We ran r²SCAN+rVV10 on Na$_{3}$TiCl$_{7}$ [Cm] and found that its E$_{form}$ is -1.97 eV atom⁻¹.
When CaP [P$\bar{6}$2m] is calculated with a thermal average over PBEsol's bands (fitted to HSE06's, with spin-orbit coupling), the hole conductivity effective mass (HSE06 bands) is 0.532 m_e.
We ran r2SCAN on MgAl$_{3}$ [P6$_{3}$/mmc] and found that its spectral reflectance R(λ) at 450 nm is 90 %, its spectral reflectance R(λ) at 550 nm is 90 %, its spectral reflectance R(λ) at 633 nm is 89 % and its spectral reflectance R(λ) at 650 nm is 89 %.
We ran r2SCAN on Sc3CS2 [Immm] and found that its ρλ product along the least favorable axis is 21.3 ×10⁻¹⁶ Ω m².
When Pr3GeN [Pm-3m] is calculated with r²SCAN+rVV10, the atomic volume is 24.4 Å³ per atom.
We ran PBE0 on C on Al's site next to Ti on Al's site in α-Al2O3 [R-3c] (remark: C_Al–Ti_Al(0) has rearranged away from the named sites; C_Al–Ti_Al(-1) has rearranged away from the named sites) and found that its (0/−) charge transition level above the VBM is 5.47 eV.
We ran r2SCAN on pseudowollastonite-type BaGeO3 [C2/c] and found that its atomic volume is 18.3 Å³ per atom.
When monoclinic Ba$_{2}$TiO$_{4}$ is calculated with r2SCAN, the maximum phonon wavenumber is 823 1/cm, the ω$_{LO}$,max at Γ is 823 1/cm, the DOS-weighted average phonon frequency ω$_{av}$ is 286 1/cm, the equivalent Debye temperature for the first phonon frequency moment is 549 K, the largest phonon band gap is 280 1/cm and the E$_{ZPE}$ is 53.2 meV/atom.
When BaCa$_{2}$O$_{3}$ [P$\bar{3}$m1] is calculated with r2SCAN, the Fröhlich α (electrons) is 2.73, the electron-polaron binding energy E$_{b}$ is 168 meV, the polaron effective mass m*$_{p}$ (electron) is 1.1 m_e, the α$_{h}$ is 3.97 and the binding energy E$_{pol}$ of a hole polaron is 249 meV.
When Sc2MgZnGa2 [P-6m2] is calculated with r2SCAN, the ρλ product along the least favorable axis is 20.0 ×10⁻¹⁶ Ω m².
We ran r2SCAN on TaRhIrPd [Pmmm] and found that its 5d-projected local density of states at the Fermi level per eV per tantalum atom is 0.19, its 4d-projected local density of states at the Fermi level per eV per rhodium atom is 1.10, its 5d-projected local density of states at the Fermi level per eV per iridium atom is 0.90 and its 4d-projected local density of states at the Fermi level per eV per palladium atom is 0.66.
We ran r²SCAN+rVV10 with HSE06 band edges on a tin vacancy (V$_\text{Sn}$) in MgHgSn$_{2}$As$_{4}$ [I$\bar{4}$] (2d position, fractional coordinates 0, 0.5, 0.75, optimal growth conditions for forming this defect) and found that its formation energy with the Fermi level at midgap is 1.62 eV.
When ScSiO [R$\bar{3}$m] (lattice fixed to that of YSiO) is calculated with mBJ, the conduction-band effective mass is 0.91 m_e.
We ran r²SCAN+rVV10 with HSE06 band edges on the cubic sodium fluoride (100)/tetragonal palladium(II) selenide (001) interface and found that its band offset VBM(NaF) − VBM(PdSe) is -3.53 eV and its band offset CBM(NaF) − CBM(PdSe) is 4.40 eV.
When HfSn$_{2}$ [Cmcm] (under biaxial strain of -1.5% in the (001) plane) is calculated with AM05, the atomic volume is 21.7 Å³ per atom.
When Co$_{2}$MnGa$_{2}$O$_{8}$ [C2/m] is calculated with r²SCAN+U, the bulk modulus is 151 GPa.
We ran r²SCAN+rVV10 on RbSrVS$_{4}$ [P2$_{1}$/m] and found that its atomic volume is 27.1 Å³ per atom.
We ran r2SCAN on La4O4Se2S [Amm2] and found that its modulus of rigidity is 36.1 GPa, its Young's modulus is 94.5 GPa, its Poisson's ratio is 0.31, its mass density is 5.90 g/cm^3, its bulk modulus of elasticity is 81.8 GPa and its universal anisotropy is 1.2.
We ran r2SCAN on SrRhGe$_{2}$Si [I4mm] and found that its interband part of Im ε(ω) at a photon energy of 3 eV is 14 and its interband part of Im ε(ω) at a photon energy of 5 eV is 7.4.
We ran r²SCAN+U+rVV10 on Rb3Fe2Cl9 [P-3m1] and found that its Rb 4p orbital occupancy per atom is 6.0, its Rb 4p-band center vs. VBM (occupied states) is -8.49 eV, its Fe 3d orbital occupancy per atom is 5.8, its Fe 3d-band center vs. VBM (occupied states) is -5.70 eV, its Cl 3p orbital occupancy per atom is 5.6 and its Cl 3p-band center vs. VBM (occupied states) is -1.48 eV.
We ran r²SCAN shifted to the HSE06 gap on NaPr$_{2}$OsO$_{6}$ [P2$_{1}$/c] (remark: 4f levels left out) and found that its theoretical excess of the optical onset over the energy gap is 0.02 eV, its lowest photon energy with direct absorption coefficient α$_{dir}$ ≥ 10 μm⁻¹ is 3.00 eV, its direct absorption coefficient at 589 nm is 0.00 per μm and its ideal solar cell efficiency for a 0.5 μm thick absorber with direct absorption only is 6.6 %.
When Y$_{2}$Ni$_{3}$CuAs$_{4}$ [P$\bar{4}$m2] is calculated with r2SCAN, the interband part of Im ε(ω) at a photon energy of 0.5 eV is 53, the interband part of Im ε(ω) at a photon energy of 0.75 eV is 46, the interband part of Im ε(ω) at a photon energy of 1 eV is 28, the interband part of Im ε(ω) at a photon energy of 1.25 eV is 18, the interband part of Im ε(ω) at a photon energy of 1.5 eV is 16 and the interband part of Im ε(ω) at a photon energy of 2 eV is 18.
We ran r2SCAN on Ti$_{3}$VC$_{4}$ [I4/mmm] and found that its bulk modulus is 277 GPa.
We ran HSE06 on Fr$_{3}$Co$_{2}$F$_{7}$ [I4/mmm] and found that its theoretical E$_{g}$ is 5.14 eV.